zinc-blende Sn₀.₅Ge₀.₅ by PET-MAD-S 1.6 (machine-learned potential) -> volume of the unit cell (8 atoms) 232.6 Å³
rhombohedral BaAl₂ZrO₆ in R32 by rigid-ion Morse (force field) -> volume of the unit cell (hexagonal axes, Z = 3) 327.8 Å³
orthorhombic BiPt₃O₆ in Cmmm by DFT (r2SCAN) -> volume of the unit cell (Z = 2) 253.8 Å³
monoclinic Pd₃Pt₂NiSi₃ in Pm by DFT (r2SCAN) -> volume of the unit cell (Z = 1) 124.1 Å³
cubic Si₁₅H₄ in F-43m by DFT (PBE) -> volume of the unit cell (76 atoms) 1362 Å³
monoclinic Sr₂SnSbAs in P2₁/m by r2SCAN+rVV10 -> volume of the unit cell 340.1 Å³, number of formula units Z 2
rhombohedral gallium trifluoride by PET-MAD-S 1.6+D3(BJ) (machine-learned potential) -> volume of the unit cell (hexagonal axes) 269.7 Å³, number of formula units Z 6
hexagonal SrO (strontia) in P6₃/mmc by MACE-MPA-0 (machine-learned potential) -> volume of the unit cell (4 atoms) 69.98 Å³
rhombohedral Pd₃Cu₃Sn₂ in R-3m by PET-MAD-S 1.6 (machine-learned potential) -> volume of the unit cell (hexagonal axes, 24 atoms) 359.8 Å³
tetragonal BaPb₃S₄ in P4/mmm by MS0 -> volume of the unit cell (8 atoms) 226.4 Å³
tetragonal Mg₄HgCd₈Zn₃Te₁₆ in I-4 by HSEsol -> volume of the unit cell 2081 Å³, number of atoms in the cell 64, volume per atom 32.51 Å³
NiCN2 in R-3m by DFT (r2SCAN) -> volume of the unit cell (hexagonal axes, Z = 3) 117.8 Å³, volume per atom 9.820 Å³